First-principles data

Calculations on Rh3S8 [R-3] with PBEsol+DMFT yield an electronic heat capacity coefficient γ of 14.43 mJ/(mol K²).

Calculations on V₂CAs₂ [C2/m] with PBEsol+DMFT yield an electronic heat capacity coefficient γ of 9.135 mJ/(mol K²).